Computed values

orthorhombic La₂C in Cmce by r2SCAN+rVV10 → ε_2 at 3 eV excluding the intraband (Drude) term 13, ε_2 at 5 eV excluding the intraband (Drude) term 4.6
orthorhombic Ba₃Mg₄Ga₄ in Immm by r2SCAN → ε_2 at 0.5 eV excluding the intraband (Drude) term 50, ε_2 at 0.75 eV excluding the intraband (Drude) term 34, ε_2 at 1 eV excluding the intraband (Drude) term 22, ε_2 at 1.25 eV excluding the intraband (Drude) term 17, ε_2 at 1.5 eV excluding the intraband (Drude) term 19, ε_2 at 2 eV excluding the intraband (Drude) term 23
ZrNb2Al in Cmcm by r2SCAN → ε_2 at 3 eV excluding the intraband (Drude) term 15, ε_2 at 5 eV excluding the intraband (Drude) term 11
CePdAs in P63/mmc by r2SCAN → ε_2 at 3 eV excluding the intraband (Drude) term 12, ε_2 at 5 eV excluding the intraband (Drude) term 9.1
Y2Ni2Pd in Immm by r2SCAN → ε_2 at 0.5 eV excluding the intraband (Drude) term 53, ε_2 at 0.75 eV excluding the intraband (Drude) term 35, ε_2 at 1 eV excluding the intraband (Drude) term 32, ε_2 at 1.25 eV excluding the intraband (Drude) term 31, ε_2 at 1.5 eV excluding the intraband (Drude) term 20, ε_2 at 2 eV excluding the intraband (Drude) term 21
tetragonal RhPt₈ in I4/mmm by r2SCAN → ε_2 at 0.5 eV excluding the intraband (Drude) term 102, ε_2 at 0.75 eV excluding the intraband (Drude) term 64, ε_2 at 1 eV excluding the intraband (Drude) term 50, ε_2 at 1.25 eV excluding the intraband (Drude) term 38, ε_2 at 1.5 eV excluding the intraband (Drude) term 33, ε_2 at 2 eV excluding the intraband (Drude) term 24
tetragonal Sr₂Ag₃ZnSn₄ in P4̄m2 by r2SCAN → ε_2 at 3 eV excluding the intraband (Drude) term 13, ε_2 at 5 eV excluding the intraband (Drude) term 4.6
tetragonal LaCuGa₂Al₄ in P4/mmm by r2SCAN → ε_2 at 0.5 eV excluding the intraband (Drude) term 63, ε_2 at 0.75 eV excluding the intraband (Drude) term 53, ε_2 at 1 eV excluding the intraband (Drude) term 31, ε_2 at 1.25 eV excluding the intraband (Drude) term 34, ε_2 at 1.5 eV excluding the intraband (Drude) term 30, ε_2 at 2 eV excluding the intraband (Drude) term 22
tetragonal LaPd₈Pt₄ in I4/mmm by r2SCAN → ε_2 at 3 eV excluding the intraband (Drude) term 13, ε_2 at 5 eV excluding the intraband (Drude) term 5.4
tetragonal LaAuN in P4/nmm by r2SCAN → ε_2 at 0.5 eV excluding the intraband (Drude) term 1.6, ε_2 at 0.75 eV excluding the intraband (Drude) term 2.2, ε_2 at 1 eV excluding the intraband (Drude) term 1.9, ε_2 at 1.25 eV excluding the intraband (Drude) term 2.5, ε_2 at 1.5 eV excluding the intraband (Drude) term 4.7, ε_2 at 2 eV excluding the intraband (Drude) term 9.6
Nb3Zn3C in Fd-3m by r2SCAN → ε_2 at 3 eV excluding the intraband (Drude) term 16, ε_2 at 5 eV excluding the intraband (Drude) term 9.4
orthorhombic SrMg₆In₆ in Immm by r2SCAN → ε_2 at 0.5 eV excluding the intraband (Drude) term 139, ε_2 at 0.75 eV excluding the intraband (Drude) term 91, ε_2 at 1 eV excluding the intraband (Drude) term 53, ε_2 at 1.25 eV excluding the intraband (Drude) term 41, ε_2 at 1.5 eV excluding the intraband (Drude) term 35, ε_2 at 2 eV excluding the intraband (Drude) term 28